We ran r2SCAN on Mg3ZnSeTe3 in Pm and found that its mean distance from the Mg site to its 4 nearest neighbours is 2.734 Å. We ran r2SCAN on Sr3Pd7In2 in R-3m and found that its absorption of a small sphere in water (400 to 700 nm) is 22 μm²/μm³ and its absorption of a small sphere in water (700 to 1350 nm) is 6.1 μm²/μm³. When holes in Ca3C3Se in P-6m2 is calculated with HSE06 + spin-orbit coupling, the Seebeck coefficient at 900 K (doping 1e+18 per cm³) is 661 μV/K, the Seebeck coefficient at 900 K (doping 1e+19 per cm³) is 463 μV/K, the Seebeck coefficient at 900 K (doping 1e+20 per cm³) is 271 μV/K and the Seebeck coefficient at 900 K (doping 1e+21 per cm³) is 109 μV/K. We ran r2SCAN on fluorite-type AuGa2 and found that its bulk modulus is 88 GPa. We ran r2SCAN+rVV10 on KTlIn2I8 in I-4m2 and found that its energy above hull is 55 meV/atom, its cohesive energy is 2.46 eV/atom, its density is 4.22 g/cm³ and its formation energy with spin-orbit coupling is -0.754 eV/atom. When NbV2Pd9 in I4/mmm (u: 4.2, double counting: fixed, bands: r2scan, kelvin: 600) is calculated with r2SCAN+DMFT at 600 K with U = 4.2 eV and a fixed double counting, the magnetic ions' share of the states at the poorer edge of the gap by DMFT, taken as 0 if there is no gap or a wide band sets it is 0.00 %. When CaCu2Ga2 in I4/mmm is calculated with r2SCAN, the bulk modulus is 78 GPa. We ran r2SCAN+U on hexagonal BaFeO3 and found that its density is 6.24 g/cm³. Experiment gives BaFeO3 (perovskite type) a density of 6.303 g/cm³ (X-ray cell volume). When C8H6Te2 in P21/c is calculated with PBEsol+D3(BJ) (remark: doubtful: it includes the strain energy of another functional's geometry), the formation energy is 0.25 eV/atom. When Sc4CoAu in C2/c is calculated with r2SCAN, the bulk modulus is 78 GPa. We ran r2SCAN+U+rVV10 on Zn(IO3)2 in P21 and found that its density is 5.38 g/cm³. In experiments on Zn(IO3)2 (phase not stated), the density is 5.063 g/cm³ (278 K). When Co2P2O7 in C2/c is calculated with r2SCAN+U, the distance to the next valence band of its spin is 0.12 eV. When Y2HgAl in P4/mmm is calculated with r2SCAN, the formation energy is -0.53 eV/atom. We ran HSE06 + spin-orbit coupling on PtSe2 in R-3m and found that its undoped Seebeck coefficient with scattering by density of states (600 K) is -176 μV/K and its undoped Seebeck coefficient with scattering by density of states (900 K) is -90 μV/K. We ran r2SCAN on AgInSn in Cm and found that its states at the Fermi level per eV per atom of its element (Ag 4d) is 0.047, its states at the Fermi level per eV per atom of its element (In 5s) is 0.092, its states at the Fermi level per eV per atom of its element (In 5p) is 0.23, its states at the Fermi level per eV per atom of its element (Sn 5s) is 0.074 and its states at the Fermi level per eV per atom of its element (Sn 5p) is 0.36. We ran r2SCAN on Mg8Pd2Sn in C2/m and found that its interband ε2 (0.5 eV) is 104, its interband ε2 (0.75 eV) is 84, its interband ε2 (1 eV) is 58, its interband ε2 (1.25 eV) is 43, its interband ε2 (1.5 eV) is 35 and its interband ε2 (2 eV) is 18.